Computed values

When Rh₅NiMn₂B₂ (P4/mbm, No. 127) is calculated with r²SCAN, the E_hull is 0.0 meV/atom, the E_coh is 5.47 eV/atom, the density of states at the Fermi energy is 0.46 per eV per atom, the γ_bare is 10.8 mJ/(mol K²) and the D_calc is 9.54 g/cc.
When In₃Zn₃La₂ (Pmmm, No. 47) is calculated with r²SCAN, the E_hull is 200 meV/atom, the E_coh is 2.78 eV/atom, the density of states at the Fermi energy is 0.51 per eV per atom, the γ_bare is 9.68 mJ/(mol K²) and the D_calc is 6.92 g/cc.